{"formula": "Cd4TeSe2S", "sg": "I-42m", "case": "holes", "xc": "HSE06 + spin-orbit coupling", "thermoelectric power at 300 K and a carrier density of 1e+18 cm⁻³ [μV/K]": 466, "thermoelectric power at 300 K and a carrier density of 1e+19 cm⁻³ [μV/K]": 280, "thermoelectric power at 300 K and a carrier density of 1e+20 cm⁻³ [μV/K]": 135, "thermoelectric power at 300 K and a carrier density of 1e+21 cm⁻³ [μV/K]": 43}
{"formula": "PtPdNb", "sg": "Pmmm, orthorhombic", "xc": "DFT (r2SCAN)", "electric field gradient Vzz at Pd [×10²¹ V/m²]": 4.40, "electric field gradient asymmetry η at the palladium nucleus": 0.34, "Pd quadrupolar coupling constant CQ (absolute value) [MHz]": 70.2, "frequency of the uppermost Pd NQR line [MHz]": 20.6}
{"formula": "TiMnLi2Se4", "sg": "P2/m, monoclinic", "xc": "DFT (r2SCAN)", "volume magnetization μ0M [T]": 0.38, "spin polarization at EF [%]": 100}
{"formula": "monoclinic hafnium dioxide", "sg": "P2_1/c, monoclinic", "case": "complex of a substitutional yttrium impurity at the hafnium site and a substitutional nitrogen impurity at the oxygen site", "xc": "PBE0", "remark": "the host may rearrange around N_O–Y_Hf(+5); N_O–Y_Hf(+5) may not be converged; N_O(+5) may not be converged", "binding energy (N(O)[+5] + Y(Hf)[0] -> (N(O)–Y(Hf))[+5], energy cost of separating the pair) [eV]": 1.34}
{"formula": "Y2CoS2O14Te2", "sg": "P-1, triclinic", "xc": "r2SCAN+U", "bulk modulus [GPa]": 48}
{"formula": "BiBaK", "sg": "P6_3/mmc, hexagonal", "xc": "r2SCAN+rVV10", "K 3p orbital occupancy per atom": 6.0, "occupied K 3p band center relative to the valence band maximum [eV]": -15.85, "Ba 5p orbital occupancy per atom": 6.0, "occupied Ba 5p band center relative to the valence band maximum [eV]": -14.20, "Bi 6s orbital occupancy per atom": 1.8, "occupied Bi 6s band center relative to the valence band maximum [eV]": -9.99}
{"formula": "Ca2GeS3", "sg": "Immm, orthorhombic", "xc": "r2SCAN + spin-orbit coupling", "Sa (undoped, 900 K) [μV/K]": -346, "b-axis Seebeck coefficient αb (undoped, T = 900 K) [μV/K]": -416, "thermoelectric power of the undoped crystal parallel to the c axis at 900 K [μV/K]": 550}
{"formula": "BeMgO2", "sg": "Pna2_1, orthorhombic", "xc": "DFT (r2SCAN)", "remark": "signs depend on the cell's orientation", "piezoelectric stress constant (e15) [C/m²]": -0.45, "piezoelectric stress constant (e24) [C/m²]": -0.34, "piezoelectric stress constant (e31) [C/m²]": -0.57, "piezoelectric stress constant (e32) [C/m²]": -0.79, "piezoelectric stress constant (e33) [C/m²]": 1.62}
{"formula": "PuLiCs2I6", "sg": "C2/m, monoclinic", "xc": "r2SCAN+rVV10", "minimum Li–I interatomic distance [Å]": 2.96, "minimum Pu–I interatomic distance [Å]": 3.07, "minimum Cs–I interatomic distance [Å]": 3.96}
{"formula": "Cr3SrK2H12", "sg": "R-3m, rhombohedral", "xc": "hybrid DFT (HSE06)", "calculated Eg [eV]": 0.00}
{"formula": "UCdRb2Te4", "sg": "P2/m, monoclinic", "xc": "r2SCAN+rVV10", "DOS(EF) [per eV per atom]": 0.28}
{"formula": "Al2RuVO6", "sg": "P63/mmc", "xc": "r2SCAN+U", "crystal density [g/cm3]": 5.09, "energy above the convex hull of competing phases [meV/atom]": 209, "density of states at the Fermi level [per eV per atom]": 0.13}
{"formula": "AgLa4", "sg": "I4/mmm, tetragonal", "xc": "DFT (r2SCAN)", "electric field gradient Vzz at Ag [×10²¹ V/m²]": -4.50, "electric field gradient asymmetry η at the silver nucleus": 0.00}
{"formula": "SrAl2C2", "sg": "P-3m1", "case": "+2.4% biaxial strain in the (0001) plane", "xc": "DFT-LDA", "calculated Eg [eV]": 0.43}
{"formula": "MnAg2CaBr6", "sg": "R-3, rhombohedral", "xc": "r2SCAN+U+rVV10", "electric field gradient Vzz at Ag [×10²¹ V/m²]": 2.17, "electric field gradient asymmetry η at the silver nucleus": 0.00, "electric field gradient Vzz at Ca [×10²¹ V/m²]": -0.30, "electric field gradient asymmetry η at the calcium nucleus": 0.00, "Ca quadrupolar coupling constant CQ (absolute value) [MHz]": 0.299, "frequency of the uppermost Ca NQR line [MHz]": 0.064}
{"formula": "Re3IrSi4", "sg": "R3", "xc": "DFT (r2SCAN)", "formation energy from the elements [eV per atom]": -0.37}